Simulation summary

Calculations on strontium bismuth manganese oxide (SrBiMn2O6) in Cm with HSE06 yield a calculated Eg (one spin channel) of 4.29 eV.

Calculations on AgCu7F12 in Im-3 with HSE06 yield a calculated Eg (one spin channel) of 2.31 eV.

With HSE06, we obtain for potassium hafnium fluoride (K6HfF12) in R-3 a calculated Eg (one spin channel) of 8.89 eV.

Calculations on MnCrVSe4 in Cm with HSE06 yield a calculated Eg (one spin channel) of 1.83 eV.